At the SevenNet-0 (machine-learned potential) level, GaRhV3Te8 (R3m, no. 160) shows a cell volume (hexagonal axes) of 1014 Å³, a number of formula units Z of 3 and a volume per atom of 25.99 Å³.

At the rSCAN level, ZrSrO2Te (P4mm, no. 99) shows a unit-cell volume of 107.4 Å³ and a number of formula units Z of 1.

According to r2SCAN+D4, AuSe (Fmmm, no. 69) has a volume of the unit cell (32 atoms) of 769.3 Å³.

According to r2SCAN+rVV10, BaRhH (P4/mmm) has a conventional cell volume of 56.01 Å³ and a number of formula units Z of 1.

At the PBE level, NbTaC (P3m1, no. 156) shows a volume of the unit cell (3 atoms) of 42.24 Å³.

At the r2SCAN+D3(BJ)-ATM level, BSb (F-43m, no. 216) shows a unit cell volume of 143.1 Å³ and a number of formula units Z of 4.

At the r²SCAN level, FeSbAs (Pmn21, no. 31) shows a unit-cell volume of 110.7 Å³ and a number of atoms in the cell of 6.

At the r²SCAN level, AlSc (P4/mmm, no. 123) shows a conventional cell volume of 38.72 Å³ and a number of atoms in the cell of 2.

According to r²SCAN, FeCN2 (P-6m2, no. 187) has a unit cell volume of 82.08 Å³ and a number of atoms in the cell of 8.

According to r²SCAN, Ruddlesden-Popper Fe2Sr3O6 (I4/mmm, no. 139) has a cell volume of 301.6 Å³ and a number of atoms in the cell of 22.

At the r2SCAN+U level, wolframite-type WMnO4 shows a cell volume (Z = 2) of 139.2 Å³.

According to optB88-vdW, NaBrO3 (P213, no. 198) has a cell volume V (20 atoms) of 298.0 Å³.

According to r2SCAN+rVV10, VCrAgSe4 (Imma, no. 74) has a cell volume V (28 atoms) of 600.6 Å³.

According to HISS, InAlLa2Mg4O2 (I4/mmm, no. 139) has a unit-cell volume (20 atoms) of 408.3 Å³.

At the r²SCAN level, HfTa2V4N7 (C2/m) shows a unit-cell volume (Z = 2) of 277.3 Å³.

According to r²SCAN, TaPaGa2Ca4O12 (P-1, no. 2) has a unit cell volume of 243.4 Å³, a number of atoms in the cell of 20 and a volume per atom of 12.17 Å³.

At the r2SCAN+SOC level, TlSbF6 (R-3, no. 148) shows a unit cell volume (hexagonal axes, 24 atoms) of 386.3 Å³ and a volume per atom of 16.10 Å³.

According to HSE06, Pd2Ag2Al (I4/mmm) has a cell volume of 157.0 Å³ and a number of formula units Z of 2.

At the r2SCAN+D3(BJ) level, SeS2 (C2) shows a conventional cell volume (6 atoms) of 153.4 Å³.

At the revPBE+D3 level, trigonal Te (P3121, no. 152) shows a cell volume of 99.07 Å³ and a number of atoms in the cell of 3.

At the r2SCAN+rVV10 level, In2CuAsSe2 (I-4m2, no. 119) shows a volume of the unit cell (12 atoms) of 306.2 Å³ and a volume per atom of 25.52 Å³.

According to r²SCAN, La4Pt3Ag (Pmm2) has a conventional cell volume (8 atoms) of 209.1 Å³ and a volume per atom of 26.14 Å³.

According to r²SCAN, tetragonal CsN3 has a unit-cell volume of 349.4 Å³, a number of formula units Z of 4 and a volume per atom of 21.84 Å³.

According to PET-OMAD-S (machine-learned potential), In4CsI5 (I4/m, no. 87) has a volume of the conventional unit cell (20 atoms) of 842.9 Å³.

At the PBEsol level, PbSnGeSiO8 (P2, no. 3) shows a volume of the unit cell of 126.5 Å³, a number of atoms in the cell of 12 and a volume per atom of 10.54 Å³.

According to LDA, SnGe2Se3 (I4/mmm) has a unit-cell volume (12 atoms) of 272.1 Å³.

According to PBEsol, GaIrZrMg (F-43m, no. 216) has a unit-cell volume (16 atoms) of 258.4 Å³.

At the PBEsol level, PbSnSSe (P4/mmm) shows a unit cell volume of 104.6 Å³ and a number of atoms in the cell of 4.

According to rVV10, SnGeSb4Se8 (R-3m, no. 166) has a unit-cell volume (hexagonal axes) of 1159 Å³ and a number of formula units Z of 3.

At the LDA level, pyrochlore Lu2Ge2O7 (Fd-3m) shows a cell volume V of 918.7 Å³, a number of atoms in the cell of 88 and a volume per atom of 10.44 Å³.

At the PBEsol level, Zn2OS (Pmmn, no. 59) shows a cell volume (8 atoms) of 106.4 Å³.

According to rSCAN, BeZrIrAl (F-43m) has a unit-cell volume of 238.0 Å³ and a number of atoms in the cell of 16.